Calculations on monoclinic Ba2 Ga3 Zn2 in No. 12 with DFT (r2SCAN) yield a second-order elastic constant C11 of 70.5 GPa, a second-order elastic constant C12 of 14.9 GPa, a second-order elastic constant C13 of 18.0 GPa, a second-order elastic constant C22 of 83.6 GPa, a second-order elastic constant C23 of 21.2 GPa and a second-order elastic constant C33 of 74.0 GPa. With DFT (r2SCAN), we obtain for rhombohedral K1 O12 P3 Zr2 in No. 167 an average Bader volume of K of 21.3 Å3, an average Bader volume of Zr of 10.0 Å3, an average Bader volume of P of 2.8 Å3 and an average Bader volume of O of 17.3 Å3. Calculations on N on Al's site in InAlN2 in I-42d (in equilibrium with the phases into which the crystal would decompose) with r2SCAN with HSE06 band edges yield a defect formation energy at mid-gap of 6.52 eV. With DFT (r2SCAN), we obtain for a H(i) center in a-Sn0.3333O0.6667 (mean value for the sites sampled) (remark: the same calculation in HSE06 failed its lab check; a learned potential made the glass; only 1 of 6 sites gave a value) a (+/-) thermodynamic transition level above the valence band edge of 2.04 eV. With DFT (r2SCAN), we obtain for W0.9Si0.1 metallic glass (remark: a learned potential made the glass; some cells are partly ordered) a harmonic phonon specific heat at 100 K of 0.101 J g⁻¹ K⁻¹, a harmonic phonon specific heat at 150 K of 0.121 J g⁻¹ K⁻¹, a harmonic phonon specific heat at 200 K of 0.131 J g⁻¹ K⁻¹, a harmonic phonon specific heat at 250 K of 0.137 J g⁻¹ K⁻¹, a harmonic phonon specific heat at 300 K of 0.140 J g⁻¹ K⁻¹ and a harmonic phonon specific heat at 400 K of 0.143 J g⁻¹ K⁻¹. Calculations on tetragonal Cl6 K2 Mn1 Na1 in No. 87 with hybrid DFT (HSE06) yield a highest Mn on-site moment magnitude within atom-centered spheres of 3.73 μ_B. With hybrid DFT (HSE06), we obtain for orthorhombic Ca1 Cr1 F6 In2 in No. 59 a computed electronic band gap of 3.1 eV. Calculations on SrPd3Ga5 in Cmcm with DFT (r2SCAN) yield a lightness (L*) of 81, a color coordinate a* of 4, a CIELAB b* (+ yellow, − blue) of 9 and a chroma in the CIE L*a*b* colour space of 10. Calculations on monoclinic Br6 Cs2 Sb1 Tl1 in No. 14 with r2SCAN+rVV10 yield a valence-band hole effective mass at an angle of 2° to the reciprocal axis c* of 0.20 m_e, a hole effective mass along the b axis of 0.25 m_e and a hole mass 2° off the a-axis of 0.27 m_e. Calculations on tetragonal Ir1 Nb4 Ru4 in No. 139 with DFT (r2SCAN) yield a resistivity–mean free path product along the worst axis of 22.0 ×10⁻¹⁶ Ω m². Calculations on FeSi-type RuSi in No. 198 (uniaxial strain ε = -1% along [110]) with DFT (r2SCAN) yield a lowest q = 0 optical phonon frequency ν_opt (minus sign if imaginary) of 166.4 cm⁻¹. Calculations on rhombohedral Mg2 Pd1 Sr1 in No. 160 with DFT (PBEsol) yield a lowest q = 0 optical phonon frequency ν_opt (minus sign if imaginary) of 80.96 cm⁻¹. With r2SCAN+rVV10 shifted to the HSE06 gap, we obtain for orthorhombic Ag1 Ce1 S3 Tl1 in No. 63 a RI at 589 nm (along a) of 3.51, a real part of the refractive index for E ∥ b at 589 nm of 3.30 and a refractive index for 589 nm light polarised parallel to the c-axis of 3.53. With r2SCAN+rVV10, we obtain for orthorhombic ordered Ba2Ge0.5Si0.5S4 (010) in No. 26 (top layer Ba, then 2 S, from the bulk band edges) a surface EA of 1.9 eV. Calculations on BaCO3 in C2/m with DFT (r2SCAN) yield an E_hull of 34 meV atom⁻¹, a crystal binding energy relative to isolated atoms of 6.05 eV atom⁻¹ and a theoretical density of 4.18 g/cm³. As measured, BaCO3 (Pnma) has a density of 4.3 g/cm³ (288 K). With DFT (r2SCAN), we obtain for Y3Ni4Al2 in C2/m a volume of 18 A^3/atom.